NiCu5In2 [P4/mmm]
functional: r2SCAN meta-GGA
bare Drude plasma energy: 7.68 eV
smallest principal Drude plasma energy ħω_p: 7.27 eV
lowest bulk plasmon energy: 12.46 eV
−Re(ε)/Im(ε) at a wavelength of 633 nm: 1.2
solar absorptance of an opaque sample: 26 %
luminous transmittance T_lum for a 10 nm thin film: 36 %

La-Co-Ir-Pt compound La6CoIr2Pt [R3]
functional: r2SCAN meta-GGA
bare Drude plasma energy: 2.38 eV
smallest principal Drude plasma energy ħω_p: 2.32 eV
lowest bulk plasmon energy: 10.74 eV
solar absorptance of an opaque sample: 46 %
luminous transmittance T_lum for a 10 nm thin film: 28 %
width of the hyperbolic frequency range: 0.00 eV

Zn-In compound Zn17In2 [R-3m]
functional: r2SCAN meta-GGA
bare Drude plasma energy: 7.06 eV
smallest principal Drude plasma energy ħω_p: 6.53 eV
lowest bulk plasmon energy: 11.63 eV
−Re(ε)/Im(ε) at a wavelength of 633 nm: 1.6
solar absorptance of an opaque sample: 13 %
luminous transmittance T_lum for a 10 nm thin film: 11 %

Ta-V-Pt compound TaV5Pt2 [P-4m2]
functional: r2SCAN meta-GGA
bare Drude plasma energy: 2.59 eV
smallest principal Drude plasma energy ħω_p: 2.12 eV
lowest bulk plasmon energy: 14.18 eV
−Re(ε)/Im(ε) at a wavelength of 633 nm: 0.18
solar absorptance of an opaque sample: 35 %
luminous transmittance T_lum for a 10 nm thin film: 13 %

Sr-Ag-Al compound Sr2AgAl7 [P4mm]
functional: r2SCAN meta-GGA
bare Drude plasma energy: 3.98 eV
smallest principal Drude plasma energy ħω_p: 1.42 eV
lowest bulk plasmon energy: 12.71 eV
−Re(ε)/Im(ε) at a wavelength of 633 nm: 0.05
solar absorptance of an opaque sample: 40 %
luminous transmittance T_lum for a 10 nm thin film: 17 %

La-Pt-Cu compound La2PtCu [P2_1/m]
functional: r2SCAN meta-GGA
bare Drude plasma energy: 4.06 eV
smallest principal Drude plasma energy ħω_p: 3.76 eV
lowest bulk plasmon energy: 11.80 eV
−Re(ε)/Im(ε) at a wavelength of 633 nm: 0.34
solar absorptance of an opaque sample: 41 %
luminous transmittance T_lum for a 10 nm thin film: 39 %

zinc titanium nitride ZnTi3N2 [P6_3/mmc]
functional: r2SCAN meta-GGA
bare Drude plasma energy: 2.60 eV
−Re(ε)/Im(ε) at a wavelength of 633 nm: 0.01
solar absorptance of an opaque sample: 40 %
luminous transmittance T_lum for a 10 nm thin film: 23 %
absorptive part ε2 of the interband dielectric function averaged from 800 to 2500 nm: 43

Sr2Au3Ga5 [Ibam]
functional: r2SCAN meta-GGA
bare Drude plasma energy: 4.38 eV
smallest principal Drude plasma energy ħω_p: 4.15 eV
lowest bulk plasmon energy: 12.68 eV
−Re(ε)/Im(ε) at a wavelength of 633 nm: 0.61
solar absorptance of an opaque sample: 32 %
luminous transmittance T_lum for a 10 nm thin film: 28 %

niobium selenide NbSe4 [P4/mcc]
functional: r2SCAN meta-GGA
bare Drude plasma energy: 2.84 eV
smallest principal Drude plasma energy ħω_p: 2.19 eV
lowest bulk plasmon energy: 1.17 eV
width of the transparency window above the plasmon: 0.12 eV
solar absorptance of an opaque sample: 61 %
luminous transmittance T_lum for a 10 nm thin film: 37 %

palladium platinum indium telluride Pd3PtIn2Te6 [P-3m1]
functional: r2SCAN+rVV10
bare Drude plasma energy: 3.32 eV
smallest principal Drude plasma energy ħω_p: 2.99 eV
lowest bulk plasmon energy: 16.37 eV
−Re(ε)/Im(ε) at a wavelength of 633 nm: 0.34
solar absorptance of an opaque sample: 37 %
luminous transmittance T_lum for a 10 nm thin film: 20 %

niobium palladium telluride Nb2Pd9Te [P4/mmm]
functional: r2SCAN meta-GGA
bare Drude plasma energy: 2.72 eV
smallest principal Drude plasma energy ħω_p: 2.10 eV
lowest bulk plasmon energy: 11.71 eV
solar absorptance of an opaque sample: 40 %
luminous transmittance T_lum for a 10 nm thin film: 14 %
width of the hyperbolic frequency range: 0.00 eV

Sr2In5Al3 [P-4m2]
functional: r2SCAN meta-GGA
bare Drude plasma energy: 4.05 eV
smallest principal Drude plasma energy ħω_p: 1.79 eV
lowest bulk plasmon energy: 11.44 eV
−Re(ε)/Im(ε) at a wavelength of 633 nm: 0.07
solar absorptance of an opaque sample: 37 %
luminous transmittance T_lum for a 10 nm thin film: 15 %

WPd2Au [P4/mmm]
functional: r2SCAN meta-GGA
bare Drude plasma energy: 6.39 eV
smallest principal Drude plasma energy ħω_p: 5.18 eV
−Re(ε)/Im(ε) at a wavelength of 633 nm: 0.35
solar absorptance of an opaque sample: 35 %
luminous transmittance T_lum for a 10 nm thin film: 24 %
width of the hyperbolic frequency range: 0.00 eV

Y2Ni2In [P4/mbm]
functional: r2SCAN meta-GGA
bare Drude plasma energy: 3.79 eV
smallest principal Drude plasma energy ħω_p: 3.42 eV
lowest bulk plasmon energy: 13.40 eV
−Re(ε)/Im(ε) at a wavelength of 633 nm: 0.25
solar absorptance of an opaque sample: 38 %
luminous transmittance T_lum for a 10 nm thin film: 27 %

Y-Ru-Rh compound Y6Ru5Rh [Immm]
functional: r2SCAN meta-GGA
bare Drude plasma energy: 5.85 eV
smallest principal Drude plasma energy ħω_p: 5.44 eV
lowest bulk plasmon energy: 11.58 eV
−Re(ε)/Im(ε) at a wavelength of 633 nm: 0.20
solar absorptance of an opaque sample: 40 %
luminous transmittance T_lum for a 10 nm thin film: 40 %

lanthanum ruthenium iridium phosphide LaRuIrP2 [P4/nmm]
functional: r2SCAN meta-GGA
bare Drude plasma energy: 3.67 eV
smallest principal Drude plasma energy ħω_p: 2.21 eV
lowest bulk plasmon energy: 18.51 eV
solar absorptance of an opaque sample: 51 %
luminous transmittance T_lum for a 10 nm thin film: 31 %
width of the hyperbolic frequency range: 0.00 eV

LaMnGa6 [P4/mmm]
functional: r2SCAN meta-GGA
bare Drude plasma energy: 4.55 eV
smallest principal Drude plasma energy ħω_p: 4.15 eV
lowest bulk plasmon energy: 14.08 eV
−Re(ε)/Im(ε) at a wavelength of 633 nm: 0.08
solar absorptance of an opaque sample: 37 %
luminous transmittance T_lum for a 10 nm thin film: 18 %

zirconium cobalt silicide Zr2Co3Si [P6_3/mmc]
functional: r2SCAN meta-GGA
bare Drude plasma energy: 3.16 eV
smallest principal Drude plasma energy ħω_p: 2.59 eV
lowest bulk plasmon energy: 18.67 eV
−Re(ε)/Im(ε) at a wavelength of 633 nm: 0.13
solar absorptance of an opaque sample: 38 %
luminous transmittance T_lum for a 10 nm thin film: 19 %

lanthanum nickel gold silicide LaNiAuSi2 [I-4m2]
functional: r2SCAN meta-GGA
bare Drude plasma energy: 4.87 eV
smallest principal Drude plasma energy ħω_p: 4.42 eV
lowest bulk plasmon energy: 14.78 eV
solar absorptance of an opaque sample: 47 %
luminous transmittance T_lum for a 10 nm thin film: 29 %
width of the hyperbolic frequency range: 0.00 eV

Ti4C2PS [P-6m2]
functional: r2SCAN meta-GGA
bare Drude plasma energy: 3.52 eV
smallest principal Drude plasma energy ħω_p: 2.73 eV
lowest bulk plasmon energy: 9.79 eV
solar absorptance of an opaque sample: 49 %
luminous transmittance T_lum for a 10 nm thin film: 28 %
width of the hyperbolic frequency range: 0.00 eV

CoPaON [P4/mmm]
functional: r2SCAN meta-GGA
bare Drude plasma energy: 3.20 eV
lowest bulk plasmon energy: 15.12 eV
solar absorptance of an opaque sample: 66 %
luminous transmittance T_lum for a 10 nm thin film: 45 %
absorptive part ε2 of the interband dielectric function averaged from 800 to 2500 nm: 4.2

Y-Sc-Cu-Ga compound Y2ScCu3Ga4 [P-4m2]
functional: r2SCAN meta-GGA
bare Drude plasma energy: 4.08 eV
smallest principal Drude plasma energy ħω_p: 1.92 eV
lowest bulk plasmon energy: 13.88 eV
−Re(ε)/Im(ε) at a wavelength of 633 nm: 0.35
solar absorptance of an opaque sample: 39 %
luminous transmittance T_lum for a 10 nm thin film: 30 %

scandium osmium aluminum silicide Sc3OsAl3Si2 [P-62m]
functional: r2SCAN meta-GGA
bare Drude plasma energy: 2.12 eV
smallest principal Drude plasma energy ħω_p: 1.93 eV
lowest bulk plasmon energy: 16.91 eV
solar absorptance of an opaque sample: 50 %
luminous transmittance T_lum for a 10 nm thin film: 23 %
width of the hyperbolic frequency range: 0.00 eV

barium silver arsenide Ba2AgAs3 [Fmmm]
functional: r2SCAN+rVV10
bare Drude plasma energy: 2.46 eV
smallest principal Drude plasma energy ħω_p: 1.25 eV
lowest bulk plasmon energy: 10.67 eV
solar absorptance of an opaque sample: 60 %
luminous transmittance T_lum for a 10 nm thin film: 34 %
width of the hyperbolic frequency range: 0.06 eV

PtV2S6 [C2/m]
functional: r2SCAN+rVV10
bare Drude plasma energy: 1.90 eV
smallest principal Drude plasma energy ħω_p: 0.50 eV
lowest bulk plasmon energy: 7.58 eV
solar absorptance of an opaque sample: 60 %
luminous transmittance T_lum for a 10 nm thin film: 37 %
width of the hyperbolic frequency range: 0.00 eV

palladium telluride Pd2Te [Pnma]
functional: r2SCAN meta-GGA
bare Drude plasma energy: 3.79 eV
smallest principal Drude plasma energy ħω_p: 3.16 eV
−Re(ε)/Im(ε) at a wavelength of 633 nm: 0.37
solar absorptance of an opaque sample: 41 %
luminous transmittance T_lum for a 10 nm thin film: 35 %
absorptive part ε2 of the interband dielectric function averaged from 800 to 2500 nm: 38

Ag9ZnAl2 [P4/mmm]
functional: r2SCAN meta-GGA
bare Drude plasma energy: 7.71 eV
smallest principal Drude plasma energy ħω_p: 7.32 eV
−Re(ε)/Im(ε) at a wavelength of 633 nm: 1.5
solar absorptance of an opaque sample: 17 %
luminous transmittance T_lum for a 10 nm thin film: 37 %
width of the hyperbolic frequency range: 0.00 eV

Li-Pt-Ga compound Li2PtGa2 [R-3m]
functional: r2SCAN meta-GGA
bare Drude plasma energy: 7.10 eV
smallest principal Drude plasma energy ħω_p: 5.61 eV
lowest bulk plasmon energy: 14.77 eV
−Re(ε)/Im(ε) at a wavelength of 633 nm: 0.57
solar absorptance of an opaque sample: 33 %
luminous transmittance T_lum for a 10 nm thin film: 36 %

calcium nickel germanide CaNi3Ge2 [P6/mmm]
functional: r2SCAN meta-GGA
bare Drude plasma energy: 4.98 eV
smallest principal Drude plasma energy ħω_p: 3.79 eV
lowest bulk plasmon energy: 16.36 eV
−Re(ε)/Im(ε) at a wavelength of 633 nm: 0.40
solar absorptance of an opaque sample: 42 %
luminous transmittance T_lum for a 10 nm thin film: 38 %

LaMgPtAl [Cmc21]
functional: r2SCAN meta-GGA
bare Drude plasma energy: 3.13 eV
smallest principal Drude plasma energy ħω_p: 2.88 eV
lowest bulk plasmon energy: 12.68 eV
solar absorptance of an opaque sample: 43 %
luminous transmittance T_lum for a 10 nm thin film: 22 %
width of the hyperbolic frequency range: 0.00 eV

Li-Ir-Ga compound Li2IrGa [F-43m]
functional: r2SCAN meta-GGA
bare Drude plasma energy: 6.68 eV
lowest bulk plasmon energy: 6.16 eV
−Re(ε)/Im(ε) at a wavelength of 633 nm: 0.61
solar absorptance of an opaque sample: 30 %
luminous transmittance T_lum for a 10 nm thin film: 27 %
absorptive part ε2 of the interband dielectric function averaged from 800 to 2500 nm: 29

calcium palladium platinum silicide Ca2PdPt4Si3 [P-4m2]
functional: r2SCAN meta-GGA
bare Drude plasma energy: 4.18 eV
smallest principal Drude plasma energy ħω_p: 3.42 eV
lowest bulk plasmon energy: 15.23 eV
−Re(ε)/Im(ε) at a wavelength of 633 nm: 0.35
solar absorptance of an opaque sample: 39 %
luminous transmittance T_lum for a 10 nm thin film: 32 %